* Mn9Ga8S20 (space group P3m1): r2SCAN meta-GGA ρ_calc 3.51 g/cc, energy above the lowest-energy combination of other phases 66 meV/atom, E_coh 3.90 eV per atom
* Mn2In (space group I4/mmm): r2SCAN meta-GGA largest atomic magnetic moment 3.87 μB, magnetic polarization J 0.00 T, spin polarization ratio at the Fermi energy (absolute value) 0.00 %, magnetic energy difference ΔE = E_other − EFM (lowest-energy other order) -39.1 meV per magnetic atom
* Ga4SnSb2Se (space group I-42m): r2SCAN+rVV10 elastic stiffness constant C11 82.1 GPa, elastic stiffness constant C12 40.6 GPa, elastic stiffness constant C13 38.3 GPa, elastic stiffness constant C33 81.4 GPa, elastic stiffness constant C44 39.6 GPa, elastic stiffness constant C66 42.1 GPa
* Li2YPO (space group P4/mmm): r2SCAN meta-GGA ab-plane effective electron mass 0.059 mₑ, me* along c 9.6 mₑ
* rock-salt burnt lime (space group Fm-3m), at 600 K: r2SCAN meta-GGA cubic anharmonic force as a percentage of the harmonic force at classical thermal displacements 20, % of heat-carrying phonon scattering from 4ph processes 19, percentage of κ_lat carried by phonon coherences 2
* Be2Ge2AsP3 (space group C2), O on P's site, site 2b at 0 0.78 0.5, in the growth that favours it most: r2SCAN with HSE06 band edges defect formation energy with EF halfway between the VBM and CBM 3.66 eV
* RbPuIrO6 (space group C2/m): r2SCAN+U n(Rb 4p) per atom summed over filled states 6.0, occupied Rb 4p band centre relative to EF -10.28 eV, n(Pu 6d) per atom summed over filled states 1.5, occupied Pu 6d band centre relative to EF -4.17 eV, n(Pu 5f) per atom summed over filled states 4.8, occupied Pu 5f band centre relative to EF -1.99 eV
* TlVCl6 (space group R-3): r2SCAN+rVV10 ab-plane effective electron mass 3.1 mₑ, me* along c 1.1 mₑ
* Ca2ScAlSe5 (space group Cmc2_1): r2SCAN meta-GGA atomic volume 24.2 Å^3/atom
* In2Al3P4Sb (space group R3m), (11-20) surface, 6.1 Å film: HSE06 hybrid DFT average nearest-neighbor distance 2.425 Å, z_max − z_min of the slab's atomic positions 4.931 Å, minimum nearest-neighbour distance 2.313 Å
* CuAu-type InGaP2, -0.5% uniaxial strain along [001]: GFN1-xTB (tight binding) elastic strain energy 0.115 meV/atom, uniaxial tensile stress (negative in compression) -0.310 GPa
* Ti3AlN(110)/orthorhombic CaSnO3(001) contact: r2SCAN+rVV10 with HSE06 band edges (remark: this method failed a lab check: a barrier's change between two metals on one substrate) n-type Schottky barrier 0.10 eV, p-type Schottky barrier 4.10 eV